Simulation summary

1. HfFeZn₂ in R3m, No. 160: r²SCAN volume 15 Å³/atom
2. Zr2Ru5GeSi2 in P4/mbm, 99Ru Mössbauer spectrum: r²SCAN mean isomer shift against Ru metal -0.40 mm/s
3. Y₂AgGa in Fm3̄m, No. 225: r²SCAN states at the Fermi level 0.57 per eV per atom
4. SrCrO₃ in P2₁/m, No. 11: r²SCAN+U nearest neighbours (Cr–O) 1.83 Å, nearest neighbours (Sr–O) 2.67 Å